DFT results

With r2SCAN+rVV10, we obtain for Ru2BrCl5 in Pmmn, orthorhombic a heat of formation of -0.75 eV atom⁻¹. Calculations on CrXeF6 in P21/c, monoclinic with r2SCAN+U+rVV10 yield a heat of formation of -1.88 eV atom⁻¹. Calculations on CdGeZn2O4 in P2/m, monoclinic with r2SCAN yield a heat of formation of -1.18 eV atom⁻¹. Calculations on CaCo4Ga8 in I4/mmm, tetragonal with r2SCAN yield a heat of formation of -0.24 eV atom⁻¹. With LDA, we obtain for TaV2W2Si10 in I4/mmm, tetragonal (remark: doubtful: it includes the strain energy of another functional's geometry) a heat of formation of -0.48 eV atom⁻¹. Calculations on CaCuP2O7 in P21/c, monoclinic with LDA yield a heat of formation of -2.50 eV atom⁻¹. Calculations on YMg30MnO32 in P4/mmm with r2SCAN+U yield a heat of formation of -2.96 eV atom⁻¹. Calculations on Cd2ZnC10N4O8H14Cl4 in P-1 with BEEF-vdW yield a heat of formation of -0.64 eV atom⁻¹. Calculations on Sn2PtS6 in P-3m1, trigonal with rev-vdW-DF2 yield a heat of formation of -0.50 eV atom⁻¹. Calculations on Ti2Ni2Cu2InGa in P-4m2, tetragonal with r2SCAN yield a heat of formation of -0.35 eV atom⁻¹. Calculations on PbS2 in Pnnm, orthorhombic with r2SCAN+rVV10 yield a heat of formation of -0.34 eV atom⁻¹. Calculations on Ti2AuZnSb3 in Aem2, orthorhombic with r2SCAN+rVV10 yield a heat of formation of -0.37 eV atom⁻¹. Calculations on CaEu3V4O12 in Pm with r2SCAN+U yield a heat of formation of -3.01 eV atom⁻¹. With HSE06+D3, we obtain for BaCuAuO4 in C2/m, monoclinic a heat of formation of -1.06 eV atom⁻¹. Calculations on CaMg2CdO4 in Cmmm with r2SCAN yield a heat of formation of -2.45 eV atom⁻¹. With r2SCAN+D3(BJ), we obtain for CsAgSiC in Ama2, orthorhombic (remark: doubtful: it relaxed to a cell whose proportions differ from the given one's by over 8%) a heat of formation of 0.70 eV atom⁻¹. Calculations on Nb4O9(O2) in P1 with r2SCAN yield a heat of formation of -2.58 eV atom⁻¹. Calculations on Rh5MgAl4 in P4/mmm, tetragonal with BEEF-vdW (remark: doubtful: it includes the strain energy of another functional's geometry) yield a heat of formation of -1.00 eV atom⁻¹. With r2SCAN+D3(BJ)-ATM, we obtain for KSrRhH6 in F-43m, cubic a heat of formation of -0.59 eV atom⁻¹. With r2SCAN, we obtain for Zr2Sb2O7 in P42/ncm, tetragonal a heat of formation of -2.58 eV atom⁻¹. Calculations on Bi5Nb2O12 in C2/m, monoclinic with r2SCAN yield a heat of formation of -1.80 eV atom⁻¹. Calculations on CaMgSbI in R-3m with PBEsol+D3 (remark: doubtful: it includes the strain energy of another functional's geometry) yield a heat of formation of -1.25 eV atom⁻¹. Calculations on CeSn3 in Pm-3m with revPBE yield a heat of formation of -0.52 eV atom⁻¹. Experimentally, CeSn3 (Pm-3m) has a formation enthalpy of -49.08 kcal/mol (AuCu3 type, 298 K, DTA). Calculations on Mg6Te5Se in C2/m with HSE06 yield a heat of formation of -1.03 eV atom⁻¹. Calculations on SrMnSnSb in Cmcm, orthorhombic with vdW-DF-cx (remark: doubtful: it includes the strain energy of another functional's geometry) yield a heat of formation of -0.28 eV atom⁻¹. Calculations on ScI2Br in Immm, orthorhombic with r2SCAN+rVV10 yield a heat of formation of -1.55 eV atom⁻¹. Calculations on RbCd2F5 in Immm, orthorhombic with r2SCAN yield a heat of formation of -2.60 eV atom⁻¹. Calculations on ZrV4Mo3 in P4/mmm, tetragonal with HSE06 (remark: doubtful: it includes the strain energy of another functional's geometry) yield a heat of formation of 0.02 eV atom⁻¹. Calculations on CaPbTi2O6 in P4mm with r2SCAN+rVV10 yield a heat of formation of -3.03 eV atom⁻¹. Calculations on MnSeF in P3m1 with r2SCAN (remark: doubtful: it includes the strain energy of another functional's geometry) yield a heat of formation of -1.54 eV atom⁻¹. Calculations on CSe2 in P42/mnm, tetragonal (started as P41212) with SG4 (remark: doubtful: it includes the strain energy of another functional's geometry) yield a heat of formation of 0.81 eV atom⁻¹. Calculations on Ag6HgF12 in R-3 with r2SCAN yield a heat of formation of -1.30 eV atom⁻¹.